DFT results

We ran r2SCAN meta-GGA on Pt3VMg2Sb3 (space group Cc) and found that its ⟨V_Bader⟩(Mg) is 5.9 Å^3, its ⟨V_Bader⟩(V) is 11.4 Å^3, its ⟨V_Bader⟩(Pt) is 27.2 Å^3 and its ⟨V_Bader⟩(Sb) is 25.4 Å^3.